Simulation summary

Crystal	Symmetry	Method	Result
Pd2TeSeS2	Pc, #7	LAK	unit cell volume (12 atoms) 302.3 Å³
Mo4C	P21, #4	DFT-r2SCAN	unit-cell volume (20 atoms) 277.0 Å³; volume per atom 13.85 Å³
Li2AgGe	F-43m	DFT (LDA)	unit cell volume 226.0 Å³; number of atoms in the cell 16
HgZn4Te5	I-4	DFT-r2SCAN	unit cell volume (20 atoms) 595.6 Å³
K2TeO3	P321	r²SCAN+D3(BJ)	volume of the unit cell (12 atoms) 236.4 Å³
ScAgAl	Amm2, #38	PET-OMat-S (machine-learned potential)	volume of the unit cell 114.3 Å³; number of formula units Z 2; volume per atom 19.05 Å³
AgAlTeSe	I212121, #24	r²SCAN+rVV10	unit cell volume (16 atoms) 434.6 Å³
SnPb5SeTe3S2	Pm, #6	DFT-PBEsol	volume of the conventional unit cell (12 atoms) 367.4 Å³
Sr2YMnO5	Pnma, #62	r²SCAN+U	volume of the unit cell 500.4 Å³; number of formula units Z 4; volume per atom 13.90 Å³
Rb4Al3InBi4H4	P3m1, #156	DFT-PBEsol	unit cell volume 449.9 Å³; number of formula units Z 1
HfTi3C4	Pm-3m	DFT-PBEsol	unit cell volume 84.31 Å³; number of formula units Z 1; volume per atom 10.54 Å³
MnP	Cmcm, #63	DFT-PBEsol	unit-cell volume (8 atoms) 89.07 Å³